## KZnPuS3 [Cmcm]
r²SCAN+rVV10 shifted to the HSE06 gap results
RI at 589 nm (along a): 2.42
refractive index nb at 589 nm: 2.11
RI at 589 nm (along c): 2.31

## L12 CrPt3 [Pm-3m]
WC results
DOS near EF (about ±0.4 eV): 1.107 states/eV per atom
spin polarization near the Fermi level: 60.53 %
maximum local spin moment: 2.679 μB
observed: ordered moment 2.22 μB (for Cr, 300 K, ordered alloy)

## ordered Hf0.8Zr0.2 [I4/m]
HISS results
minimum optical phonon frequency ω_min at the Γ point (imaginary modes negative): 80.22 1/cm

## ScAgAl2 [Pnma]
r2SCAN meta-GGA results
bulk modulus B: 95 GPa

## NpCl3F [C2/m]
r²SCAN+rVV10 results
volume: 23.3 Å3/atom

## PdSe6I2 [P-1]
r²SCAN+rVV10 results
Vzz at the I nucleus: 49.7 ×10²¹ V/m²
I quadrupolar asymmetry parameter ηQ: 0.10
magnitude of e²qQ/h at the I site: 827 MHz
highest-frequency I NQR line: 248 MHz

## Tl2ZrBr6 [C2/m]
r2SCAN meta-GGA results
cell parameter a: 12.93 angstrom
lattice constant b: 7.484 angstrom
lattice parameter c: 7.695 angstrom

## ZrPd9Al2 [P4/mmm]
r2SCAN meta-GGA results
Vzz at the Zr nucleus: 0.02 ×10²¹ V/m²
Vzz at the Al nucleus: 0.01 ×10²¹ V/m²